Computed values

1. RbTlInCl6 [P312, trigonal]: r2SCAN+rVV10 net moment 0.00 μB/formula unit
2. YRuSi2 [P21/m, monoclinic]: r2SCAN net moment 0.00 μB/formula unit
3. SnAs2S [Pmn21, orthorhombic]: vdW-DF-cx net moment 0.00 μB/formula unit
4. Li5Ti7Os6 [P4/mmm, tetragonal]: r2SCAN+rVV10 net moment 0.00 μB/formula unit
5. ZnSi7P2 [I-4m2, tetragonal]: r2SCAN net moment 0.00 μB/formula unit
6. Pd4Pt4Au [I4/mmm, tetragonal]: r2SCAN net moment 2.86 μB/formula unit
7. CrPd2Pt [P4/mmm]: r2SCAN net moment 0.00 μB/formula unit
8. Mn2Al3Si2 [Cm, monoclinic]: PBEsol net moment 0.24 μB/formula unit
9. Ni6ZnSn [P-6m2, hexagonal]: v2-sregTM (remark: other calculations of this phase find no net moment) net moment 1.43 μB/formula unit
10. TaReSe4 [P-6m2, hexagonal]: PBE net moment 0.39 μB/formula unit
11. full-Heusler VCo2Si: PBEsol net moment 2.70 μB/formula unit
12. RaMnTeO6 [P312, trigonal]: DD-r2SCANH (remark: another spin order may be lower) net moment 3.00 μB/formula unit
13. Cu3TeF8 [C222, orthorhombic]: r2SCAN (remark: another spin order may be lower) net moment 1.00 μB/formula unit
14. Li2CdSnTe4 [Pmn21, orthorhombic]: r2SCAN+rVV10 net moment 0.00 μB/formula unit
15. RhZnGa2 [P42/mnm]: r2SCAN net moment 0.00 μB/formula unit
16. CaLa2ZnTi2O9 [P21/c, monoclinic]: HSE06 net moment 0.00 μB/formula unit
17. LiPtCl4 [C2/c, monoclinic]: r2SCAN+rVV10 net moment 0.00 μB/formula unit
18. BaSrRuTiO6 [P4/nmm, tetragonal]: HSE06 (remark: another spin order may be lower) net moment 2.0 μB/formula unit
19. Ti8Fe6IrRh [I4/mmm, tetragonal]: LDA (remark: another spin order may be lower) net moment 0.88 μB/formula unit
20. VRuAuZn [F-43m, cubic]: BLYP (remark: another spin order may be lower) net moment 1.42 μB/formula unit
21. Ca3Al2P4 [C2/c, monoclinic]: r2SCAN net moment 0.00 μB/formula unit
22. half-Heusler TmPtSb: PBEsol+U (remark: doubtful: the run may have ended in a false, metastable or unconverged electronic or spin state; other calculations of this phase find no net moment) net moment 1.74 μB/formula unit
23. KTiCl3 [C2/m, monoclinic]: r2SCAN+U+rVV10 net moment 0.00 μB/formula unit
24. KSmTe2 [R-3m, rhombohedral]: PBEsol (remark: other calculations of this phase find no net moment) net moment 5.02 μB/formula unit
25. Sc2Ge5 [Imma]: r2SCAN net moment 0.00 μB/formula unit
26. Cs3CoZn2F9 [P63/mmc]: PBE+U (remark: another spin order may be lower) net moment 3.0 μB/formula unit
27. Na10Hg2S7 [C2, monoclinic]: r2SCAN net moment 0.00 μB/formula unit
28. Zr2BSb [P63/mmc, hexagonal]: r2SCAN net moment 0.00 μB/formula unit
29. LiGdCr2O8 [I-4m2]: r2SCAN net moment 7.00 μB/formula unit
30. Ti5P3 [P63/mcm, hexagonal]: r2SCAN (remark: the magnetic order is undecided) net moment 1.0 μB/formula unit
31. Mn2Fe3Co6Ge [Immm, orthorhombic]: r2SCAN net moment 24.0 μB/formula unit
32. LiPdAlF6 [P-31c, trigonal]: r2SCAN net moment 0.00 μB/formula unit